Computed values

formula; symmetry; method; electron Frohlich coupling; electron polaron binding [meV]; electron polaron mass [m_e]; mean longitudinal polar phonon [meV]
ErO2Rb; R-3m, No. 166; r²SCAN; 2.58; 157; 0.99; 59